DFT results

GGA-PBEsol predicts that Ba6MgCu (space group I4/mmm, No. 139) has a conventional cell volume (16 atoms) of 731.4 Å³ and a volume per atom of 45.71 Å³.
GGA-PBEsol gives gallia (space group R3m, No. 160) a cell volume V (hexagonal axes, Z = 3) of 153.5 Å³.
GGA-PBEsol gives TaVAl6 (space group Amm2, No. 38) a cell volume V (48 atoms) of 722.4 Å³.
GGA-PBEsol gives Sc3CuO (space group Cmcm, No. 63) a volume of the conventional unit cell (20 atoms) of 312.0 Å³.
r2SCAN+rVV10 predicts that calcium monoselenide (space group F-43m, No. 216) has a conventional cell volume of 278.6 Å³, a number of formula units Z of 4 and a volume per atom of 34.83 Å³.
r²SCAN gives BaCaLaH7 (space group P3m1) a unit cell volume (10 atoms) of 144.1 Å³.
revTPSS gives AlGe (space group P-1, No. 2) a cell volume V of 82.96 Å³ and a number of atoms in the cell of 4.
r²SCAN gives CaGaSbS (space group R3m, No. 160) a unit-cell volume (hexagonal axes, Z = 3) of 367.8 Å³.
GGA-PBEsol predicts that FeRu3PtNi3 (space group P-4m2, No. 115) has a cell volume V of 97.57 Å³ and a number of formula units Z of 1.
optB88-vdW predicts that Cs2InBr5 (space group P4/mmm, No. 123) has a volume of the conventional unit cell of 326.7 Å³, a number of atoms in the cell of 8 and a volume per atom of 40.84 Å³.
GGA-PBEsol gives paraelectric lithium metatantalate a volume of the conventional unit cell (hexagonal axes) of 319.0 Å³, a number of formula units Z of 6 and a volume per atom of 10.63 Å³.
r2SCANh predicts that hexagonal diamond (carbon) has a unit cell volume of 22.48 Å³, a number of atoms in the cell of 4 and a volume per atom of 5.620 Å³.
GGA-PBEsol predicts that Zn4TeSSe2 (space group Cm) has a conventional cell volume of 730.3 Å³ and a number of formula units Z of 4.
PET-MAD-S 1.6 (machine-learned potential) gives Ga3P2As (space group I-4m2, No. 119) a conventional cell volume of 252.7 Å³ and a number of formula units Z of 2.
r2SCAN+D4 predicts that BiCdO2Br (space group Amm2) has a unit cell volume (Z = 2) of 199.6 Å³.
r²SCAN gives lithium magnesium orthosilicate (space group I-42m, No. 121) a unit cell volume (16 atoms) of 161.1 Å³.